Calculated properties

YCuMnTe3 [Cmcm], at 300 K by r2SCAN+rVV10 => phonon frequency below which 50% of the heat is carried for a grain size of 100 nm 36 cm^-1, phonon frequency below which 90% of the heat is carried for a grain size of 100 nm 97 cm^-1
hexagonal ordered W₀.₅Mo₀.₅Se₁.₅S₀.₅ [P-6m2], temperature: 600 K by r2SCAN+rVV10 => phonon frequency below which 50% of the heat is carried for a grain size of 100 nm 89 cm^-1, phonon frequency below which 90% of the heat is carried for a grain size of 100 nm 138 cm^-1
cubic MoSI [F-43m], temperature: 600 K by r²SCAN => phonon frequency below which 50% of the heat is carried for a grain size of 100 nm 51 cm^-1, phonon frequency below which 90% of the heat is carried for a grain size of 100 nm 89 cm^-1
trigonal Li₃AmSb₂ [P-3m1], temperature: 300 K by r²SCAN => phonon frequency below which 50% of the heat is carried for a grain size of 100 nm 46 cm^-1, phonon frequency below which 90% of the heat is carried for a grain size of 100 nm 78 cm^-1
monoclinic Gd₂Hf₂O₇ [C2/m], temperature: 300 K by r²SCAN => phonon frequency below which 50% of the heat is carried for a grain size of 100 nm 59 cm^-1, phonon frequency below which 90% of the heat is carried for a grain size of 100 nm 261 cm^-1
orthorhombic Sr₂MgP₂ [Cmc2₁], temperature: 300 K by r2SCAN+rVV10 => phonon frequency below which 50% of the heat is carried for a grain size of 100 nm 61 cm^-1, phonon frequency below which 90% of the heat is carried for a grain size of 100 nm 200 cm^-1
hexagonal MgAs₂O₆ [P6₃/mcm], temperature: 600 K by r²SCAN => phonon frequency below which 50% of the heat is carried for a grain size of 100 nm 128 cm^-1, phonon frequency below which 90% of the heat is carried for a grain size of 100 nm 405 cm^-1
orthorhombic YMnAlO₅ [Pbam], temperature: 600 K by r2SCAN+U => phonon frequency below which 50% of the heat is carried for a grain size of 100 nm 102 cm^-1, phonon frequency below which 90% of the heat is carried for a grain size of 100 nm 352 cm^-1